Calculated properties

| Crystal | Symmetry | Case | Functional | Remark | Result |
|---|---|---|---|---|---|
| cerussite (lead carbonate) | - | self-trapped hole (STH) | DFT-r2SCAN | - | E_trap 0.83 eV; level energy relative to the VBM (E − E_VBM) 1.98 eV; strain energy of the distorted lattice 1.13 eV; hopping barrier 0.33 eV |
| orthorhombic HfSnO₄ | Cmmm, orthorhombic | excess electron self-trapped as a small polaron | DFT-r2SCAN | no self-trapped carrier was found | E_trap 0.00 eV |
| orthorhombic CaGa₂S₄ (calcium thiogallate) | Fddd, orthorhombic | self-trapped hole (STH) | DFT-r2SCAN | - | E_trap 0.09 eV; level energy relative to the VBM (E − E_VBM) 0.79 eV; strain energy of the distorted lattice 0.70 eV |
| Sr2BN2F | Pnma | self-trapped hole | DFT-r2SCAN | - | E_trap 0.23 eV; level energy relative to the VBM (E − E_VBM) 0.87 eV; strain energy of the distorted lattice 0.64 eV; hopping barrier 0.07 eV |
| tausonite (strontium titanate) | - | self-trapped hole (STH) | DFT-r2SCAN | The perfect crystal gains by a distortion that a defect or a carrier set off in another calculation, so it is probably unstable at 0 K, and these numbers are for the undistorted form | E_trap 0.15 eV; level energy relative to the VBM (E − E_VBM) 0.88 eV; strain energy of the distorted lattice 0.73 eV; hopping barrier 0.05 eV |
| SrSF | Cmce | self-trapped electron | DFT-r2SCAN | - | E_trap 1.19 eV; energy level below the conduction band minimum 2.58 eV; strain energy of the distorted lattice 1.39 eV; hopping barrier 0.57 eV |
| orthorhombic Dy₂OS₂ | Pnma, orthorhombic | excess electron self-trapped as a small polaron | DFT-r2SCAN | no self-trapped carrier was found | E_trap 0.00 eV |